r2SCAN+rVV10 gives AsS₂ (C2/m) an electron effective mass me* along the b direction of 0.28 m0, an electron effective mass along a direction 9° from [100] of 0.50 m0 and an electron effective mass me* at 9° from the (001) normal of 2.6 m0. r2SCAN gives Ca2AlF8 (C2/m) an electron mass 22° off the [101] direction of 3.9 m0. r2SCAN+rVV10 predicts that Cs₂Tl₂SnBr₆ (C2/m) has an electron effective mass me* along the b direction of 0.36 m0, an electron effective mass me* at 7° from the (001) normal of 0.54 m0 and an electron effective mass along a direction 7° from [100] of 1.6 m0. r2SCAN gives RbSb(SO₄)₂ (R32) a mn* parallel to the (001) plane of 8.9 m0 and an effective electron mass in the c direction of 8.3 m0. r2SCAN predicts that MgB₄O₇ (Cmcm) has an effective electron mass in the c direction of 0.52 m0, an effective electron mass in the a direction of 0.56 m0 and an electron effective mass me* along the b direction of 0.78 m0. r2SCAN+rVV10 gives KTlSn₂Br₆ (R3) a mn* parallel to the (001) plane of 1.1 m0 and an effective electron mass in the c direction of 1.9 m0. r2SCAN+U gives ZnNiTiO(PO₄)₂ (Pnma) an electron effective mass me* along the b direction of 3.2 m0 and an effective electron mass in the c direction of 24 m0. r2SCAN gives K₃TlSc₂O₆ (C2/m) an electron effective mass along a direction 5° from [100] of 0.58 m0, an electron effective mass me* along the b direction of 0.62 m0 and an electron effective mass me* at 5° from the (001) normal of 0.95 m0. r2SCAN predicts that Mg2ScNbN4 (P2/m) has an electron effective mass me* along the b direction of 0.24 m0, an electron mass 4° off the [101] direction of 0.33 m0 and an electron mass 4° off the [101̄] direction of 1.1 m0. r2SCAN+U+rVV10 gives K₂Tl₂MnCl₆ (C2/m) an electron effective mass me* along the b direction of 0.97 m0, an electron effective mass along a direction 12° from [100] of 2.0 m0 and an electron effective mass me* at 12° from the (001) normal of 4.2 m0. r2SCAN+rVV10 predicts that C₁₄H₁₀BrNO₂ (P1̄) has an effective mass of electrons at an angle of 4° to the normal of the (100) plane of 1.8 m0, an electron mass 16° off the [011̄] direction of 2.9 m0 and an electron mass 8° off the [011] direction of 3.9 m0. r2SCAN+rVV10 gives Tl₂TiI₂Cl₄ (I4/mmm) a mn* parallel to the (001) plane of 4.4 m0 and an effective electron mass in the c direction of 1.5 m0. r2SCAN gives KC₃O₃ (Fddd) an effective electron mass in the c direction of 3.8 m0, an effective electron mass in the a direction of 5.6 m0 and an electron effective mass me* along the b direction of 5.8 m0. r2SCAN+rVV10 predicts that SnSiSe₃ (P2₁/c) has an electron effective mass me* along the b direction of 0.51 m0, an effective electron mass in the c direction of 0.73 m0 and an electron effective mass perpendicular to the bc plane of 3.5 m0. r2SCAN gives CaCu2V2O8 (P21/c) an electron effective mass me* along the b direction of 7.9 m0 and an effective electron mass in the a direction of 11 m0. r2SCAN+rVV10 predicts that TlRuCl₆ (R3̄m) has a mn* parallel to the (001) plane of 12 m0 and an effective electron mass in the c direction of 4.6 m0.